Simulation summary

Q: What does r²SCAN give for tetragonal TiAl3 in I4/mmm?
A: The cell volume (32 atoms) is 498.9 Å³.

Q: What does r²SCAN give for monoclinic La2Pd2Au3 in C2/m?
A: The cell volume (14 atoms) is 303.6 Å³ and the volume per atom is 21.69 Å³.